According to r2SCAN with independent particles and G0W0's gap, at 589 nm, CaF2 (space group Fm-3m) (on the r2SCAN structure) has a refractive index of 1.43 and a birefringence Δn of 0.000. In the lab, it shows a refractive index of 1.434 (average index). In the lab, CaF2 (Fm-3m) shows a size of the birefringence of 0.0025 (evaporated film, from columnar microstructure, optic axis normal to film).
At the HSE06, of the electrons alone, at long wavelengths level, Cs$_2$Tl$_8$LuAl$_9$Ge$_{10}$O$_{40}$ (space group P$\bar{4}$, No. 81) shows a refractive index of 1.638 and a birefringence Δn of 0.035.
At the DFT-PBE level, zinc-blende BP (space group F$\bar{4}$3m, No. 216) (remark: of the electrons alone, at long wavelengths) shows a refractive index of 3.03 and a birefringence Δn of 0.000. Experiment gives it a refractive index of 3.34 (at 458 nm, 298 K, Brewster angle).
According to r2SCAN+U with independent particles and r2SCAN+U's gap, at 589 nm, spinel CoCr$_2$O$_4$ (lattice parameters and atomic positions from r2SCAN+U) has a refractive index of 2.43 and a birefringence Δn of 0.000.